Simulation summary

r2SCAN+rVV10 gives EuZnSbF (space group P4/nmm) (remark: the magnetic order is undecided) a largest atomic moment of 6.73 μB, a magnetisation of 0.00 T and a lead of parallel spins over the best other order of -3 meV per magnetic atom.
r2SCAN+U predicts that Ba2CoTaO6 (space group P4/mbm, no. 127) has a largest atomic moment of 2.84 μB, a magnetisation of 0.00 T and a lead of parallel spins over the best other order of -155 meV per magnetic atom.
r2SCAN+U predicts that LiCo2CrO4 (space group P2/m, no. 10) has a largest atomic moment of 2.61 μB, a magnetisation of 1.44 T and a lead of parallel spins over the best other order of 15 meV per magnetic atom.
r²SCAN predicts that NaTi2O3 (space group P-3m1, no. 164) has a largest atomic moment of 0.61 μB, a magnetisation of 0.00 T, a size of the spin polarisation at Fermi level of 0.0 % and a lead of parallel spins over the best other order of -34 meV per magnetic atom.
r²SCAN predicts that LiTiVO4 (space group P4122, no. 91) has a largest atomic moment of 1.41 μB, a magnetisation of 0.00 T and a lead of parallel spins over the best other order of -12 meV per magnetic atom.
r2SCAN+rVV10 gives PbU2O4Cl4 (space group P21/m, no. 11) (remark: the magnetic order is undecided) a largest atomic moment of 0.84 μB, a magnetisation of 0.00 T and a lead of parallel spins over the best other order of 0.0 meV per magnetic atom.